Computed values

Q: What does PET-OMat-S (machine-learned potential) give for Nb$_{2}$CSb (space group R$\bar{3}$m, No. 166) (remark: without LO-TO splitting)?
A: The highest optical phonon frequency at Γ is 628 cm-1.

Q: What does r2SCAN meta-GGA give for Cu$_{3}$Si (space group Pmm2, No. 25)?
A: The small-sphere absorption in water over the 400–700 nm range is 17 μm²/μm³ and the small-sphere absorption in water over the 700–1350 nm range is 3.8 μm²/μm³.

Q: What does MACE-MPA-0 (machine-learned potential) give for ScCdNi4 (space group F-43m) (+2% uniaxial strain along [001])?
A: The lowest ω$_{opt}$(Γ) (< 0 if imaginary) is 111.8 cm-1.

Q: What does r2SCAN meta-GGA give for Li$_{2}$BaV$_{2}$O$_{7}$ (space group R32, No. 155)?
A: The conduction-band effective mass parallel to the ab plane is 7.0 m0 and the electron mass parallel to the c-axis is 2.4 m0.

Q: What does r²SCAN+rVV10 with HSE06 band edges give for the point defect V$_\text{Te}$ in Ba$_{2}$YGaTe$_{5}$ (space group Cmc2$_{1}$, No. 36) (site 4a at 0 0.5 0.92) (remark: further charges may be stable)?
A: The ε(2+/0) − E$_{v}$ is 0.36 eV and the E$_{c}$ − ε(2+/0) is 0.72 eV.

Q: What does r²SCAN+rVV10 with HSE06 band edges give for Nb$_{3}$Sn (100) (Pm$\bar{3}$n) on a HfZrO$_{4}$ (001) (P2$_{1}$) [ferroelectric hafnia (100)] substrate (remark: this method failed a lab check: a barrier's change between two metals on one substrate)?
A: The Schottky barrier height for electrons is 1.12 eV and the Schottky barrier height for holes is 4.60 eV.

Task: estimate the r²SCAN+U result for GdVO3 (space group Pnma).
Answer: phonon free energy at 50 K 64 meV atom⁻¹, phonon free energy at 100 K 62 meV atom⁻¹, phonon free energy at 200 K 53 meV atom⁻¹, phonon free energy at 298 K 37 meV atom⁻¹, phonon free energy at 600 K -49 meV atom⁻¹ and phonon free energy at 1000 K -220 meV atom⁻¹

Task: estimate the r²SCAN+rVV10 result for C$_{30}$H$_{24}$MnN$_{4}$O$_{8}$ (space group P$\bar{1}$, No. 2).
Answer: elastic tensor component C$_{24}$ 3.7 GPa, elastic tensor component C$_{25}$ -1.9 GPa, elastic tensor component C$_{26}$ -3.4 GPa, elastic tensor component C$_{34}$ 9.9 GPa, elastic tensor component C$_{35}$ -2.2 GPa and elastic tensor component C$_{36}$ -13.6 GPa